{"formula": "HfNb2Pd5Pt4", "sg": "I4/mmm", "xc": "DFT (r2SCAN)", "average volume per atom [Å³/atom]": 15.6}